{"formula": "monoclinic Sb4PO4I", "sg": "C2/m", "xc": "r2SCAN", "unit cell volume (20 atoms) [Å³]": 377.6, "volume per atom [Å³]": 18.88}
{"formula": "InP", "sg": "P42/mnm", "xc": "PET-OMat-S (machine-learned potential)", "unit cell volume (Z = 4) [Å³]": 223.0, "volume per atom [Å³]": 27.88}
{"formula": "EuCO3", "sg": "Pmmn", "xc": "r2SCAN", "unit-cell volume [Å³]": 114.9, "number of formula units Z": 2}
{"formula": "monoclinic Al3Y2Si2", "sg": "C2/m", "xc": "r²SCAN+SOC", "cell volume V (14 atoms) [Å³]": 266.5}
{"formula": "cubic perovskite strontium manganite", "xc": "r2SCAN", "volume of the conventional unit cell [Å³]": 54.50, "number of atoms in the cell": 5}
{"formula": "orthorhombic InTi3", "sg": "Pmmn", "xc": "r2SCAN", "cell volume (8 atoms) [Å³]": 144.1}
{"formula": "tetragonal Al2AsSb", "sg": "P-4m2", "xc": "SevenNet-0+D3(BJ) (machine-learned potential)", "unit cell volume [Å³]": 102.4, "number of formula units Z": 1}
{"formula": "tetragonal SiPb", "sg": "I-4m2", "xc": "SevenNet-l3i5 (machine-learned potential)", "unit cell volume [Å³]": 102.3, "number of formula units Z": 2, "volume per atom [Å³]": 25.57}